Simulation summary

According to r2SCAN+U, cubic Mg6CoO8 [No. 225] has a cv at 298 K of 0.810 J g⁻¹ K⁻¹.